formula; symmetry; theory; remark; result
Co2(PO4)Cl; No. 141; r2SCAN+U+rVV10; -; "unit cell volume 410.2 Å³; number of formula units Z 4"
Li2TlMnBr6; No. 2; r²SCAN; -; "unit cell volume 299.5 Å³; number of atoms in the cell 10"
InSe2; No. 164; rev-vdW-DF2; -; unit cell volume (3 atoms) 74.01 Å³
Sc5Te3; No. 193; r²SCAN; -; "unit cell volume (16 atoms) 363.8 Å³; volume per atom 22.74 Å³"
Al3P2As; No. 44; PET-OMat-S+D3(BJ) (machine-learned potential); -; "unit cell volume 252.5 Å³; number of atoms in the cell 12"
ordered BeS0.5Se0.5; No. 122; GGA-PBEsol; -; "unit cell volume 247.9 Å³; number of atoms in the cell 16; volume per atom 15.49 Å³"
BaAu2; No. 141; GGA-PBEsol; -; unit cell volume (12 atoms) 335.8 Å³
monoclinic AgO; -; GGA-PBE; doubtful: it relaxed to a cell whose proportions differ from the given one's by over 8%; "unit cell volume 114.5 Å³; number of atoms in the cell 8"
Ag2TeSeS2; No. 9; HSEsol; -; "unit cell volume 563.5 Å³; number of formula units Z 4"
Ca2ScSe3; No. 12; HSEsol; -; "unit cell volume 275.5 Å³; number of formula units Z 2; volume per atom 22.96 Å³"
RhCu5Al6; Cmmm; r²SCAN; -; unit cell volume (24 atoms) 310.8 Å³
LaYPd2Ga2; No. 164; GGA-PBEsol; -; unit cell volume (Z = 1) 122.9 Å³